[PET-OMat-S (machine-learned potential)] Bi₂In₄SSe [F222, #22]: unit cell volume (32 atoms) = 901.2 Å³
[GFN1-xTB (tight binding)] C₆SiSn [I4̄, #82]: conventional cell volume = 135.2 Å³, number of formula units Z = 2
[LDA] TiNbCr4 [F-43m]: volume of the unit cell = 308.8 Å³, number of atoms in the cell = 24, volume per atom = 12.87 Å³
[r²SCAN] GdO₂₈Sn₂TaV₈ [P2₁/c, #14]: unit cell volume (80 atoms) = 1383 Å³
[r²SCAN] YScSn₆ intermetallic [P4/mmm, #123]: volume of the unit cell (8 atoms) = 201.2 Å³, volume per atom = 25.15 Å³
[r²SCAN] CsO₈PuS₂ [P1̄, #2]: unit cell volume (12 atoms) = 207.5 Å³
[SevenNet-l3i5 (machine-learned potential)] VNbO₄ (vanadium niobium oxide) [Pmn2₁, #31]: volume of the conventional unit cell (12 atoms) = 140.5 Å³, volume per atom = 11.71 Å³
[PBEsol] orthorhombic LaO₃Ti: unit-cell volume (Z = 4) = 240.9 Å³